DFT results

We ran DFT (r2SCAN) on SnGeSi10 [P3m1] and found that its unit cell volume (Z = 1) is 256.6 Å³. When Sc6CoIn2 [P-62m] is calculated with DFT (r2SCAN), the unit cell volume is 199.3 Å³ and the number of atoms in the cell is 9. We ran DFT (PBE) on CsMnF$_4$ [R-3, #148] and found that its unit cell volume (hexagonal axes, 54 atoms) is 1118 Å³ and its volume per atom is 20.70 Å³. When AgPbMgF$_7$ [Pnma, #62] is calculated with DFT (r2SCAN), the unit cell volume is 624.4 Å³ and the number of atoms in the cell is 40. We ran DFT (LDA) on Ge$_2$BiSbTe$_5$ [Cm, #8] and found that its unit cell volume (Z = 2) is 541.5 Å³. We ran PBE+D3 on AgGaSe2 [Ama2] and found that its unit cell volume is 807.6 Å³ and its number of atoms in the cell is 32. We ran WC on PtAgCuAl [Pmmm, #47] and found that its unit cell volume is 57.26 Å³, its number of atoms in the cell is 4 and its volume per atom is 14.32 Å³. We ran r²SCAN+rVV10 on Rb3Ce2HoS6 [C2/m] and found that its unit cell volume (24 atoms) is 686.2 Å³ and its volume per atom is 28.59 Å³. When Fe$_3$AlInSi$_3$ [P-1, #2] is calculated with DFT (r2SCAN), the unit cell volume (Z = 2) is 204.9 Å³. When AlInN$_2$ [P4/nmm, #129] is calculated with DFT (r2SCAN), the unit cell volume is 85.39 Å³, the number of formula units Z is 2 and the volume per atom is 10.67 Å³. We ran r²SCAN+D4 on PtSe2 [R-3m] and found that its unit cell volume (hexagonal axes) is 205.5 Å³, its number of atoms in the cell is 9 and its volume per atom is 22.83 Å³. When MgAgAs-type ErPdSb is calculated with revPBE, the unit cell volume is 288.2 Å³, the number of atoms in the cell is 12 and the volume per atom is 24.02 Å³. We ran DFT (PBEsol) on BaCaF2I2 [R3m] and found that its unit cell volume (hexagonal axes) is 519.8 Å³ and its number of atoms in the cell is 18. When MnPt5Ni6 [Cmmm] is calculated with DFT (r2SCAN) (remark: doubtful), the unit cell volume (Z = 2) is 311.8 Å³. When TiCuBe12 [Fm-3c] is calculated with r²SCAN+rVV10, the unit cell volume is 1011 Å³ and the number of atoms in the cell is 112. When Cu$_5$Al [C2/m, #12] is calculated with DFT (r2SCAN), the unit cell volume (12 atoms) is 142.4 Å³. When Mg$_2$Ti$_4$C$_3$O$_3$ [P-3m1, #164] is calculated with DFT (PBEsol), the unit cell volume (Z = 1) is 117.1 Å³ and the volume per atom is 9.760 Å³. When Ba2SiSe4 [Pnma] is calculated with r²SCAN+rVV10, the unit cell volume (Z = 4) is 826.8 Å³ and the volume per atom is 29.53 Å³. When Zn$_3$HfRh$_8$ [P3m1, #156] is calculated with PET-MAD-S 1.6 (machine-learned potential), the unit cell volume is 183.8 Å³ and the number of formula units Z is 1. We ran r²SCAN+SOC on CaCu4Zn2 [I4/mmm] and found that its unit cell volume (Z = 2) is 204.2 Å³. We ran DFT (r2SCAN) on Ra$_4$ZrRu$_3$O$_{12}$ [R-3m, #166] and found that its unit cell volume (hexagonal axes, Z = 3) is 879.0 Å³ and its volume per atom is 14.65 Å³. We ran DFT (r2SCAN) on Sr$_2$CuGaO$_3$S [P4/nmm, #129] and found that its unit cell volume (16 atoms) is 234.4 Å³ and its volume per atom is 14.65 Å³. We ran DFT (r2SCAN) on CuAu-type NbIr and found that its unit cell volume (Z = 1) is 31.67 Å³. When Al2SbP [R3m] is calculated with DFT (PBEsol), the unit cell volume (hexagonal axes) is 295.5 Å³ and the number of formula units Z is 3. We ran DFT (PBE) on ScAsTe [Cmcm, #63] and found that its unit cell volume (12 atoms) is 318.0 Å³. We ran PET-OMat-S (machine-learned potential) on Co$_4$NiPt$_2$Cu$_5$ [Pmm2, #25] and found that its unit cell volume is 146.4 Å³ and its number of formula units Z is 1. When GaAlO3 [Cm] is calculated with SevenNet-l3i5 (machine-learned potential), the unit cell volume is 206.1 Å³ and the number of atoms in the cell is 20. When CaNiO$_3$ [Pm-3m, #221] is calculated with HSE12s, the unit cell volume (Z = 1) is 51.94 Å³. When FeSi-type ruthenium monosilicide [P2$_1$3, #198] is calculated with DFT (PBEsol), the unit cell volume (8 atoms) is 103.2 Å³. When MgCdS2 [P4/mmm] is calculated with PET-MAD-S 1.6 (machine-learned potential), the unit cell volume is 76.51 Å³ and the number of formula units Z is 1. When Cs$_2$SI$_2$Cl$_2$Br$_2$ [Fmmm, #69] is calculated with DFT (r2SCAN), the unit cell volume (36 atoms) is 1290 Å³ and the volume per atom is 35.82 Å³. We ran hybrid DFT (HSE06) on Sc$_4$YAl$_3$N$_8$ [R3m, #160] and found that its unit cell volume (hexagonal axes) is 505.4 Å³, its number of formula units Z is 3 and its volume per atom is 10.53 Å³.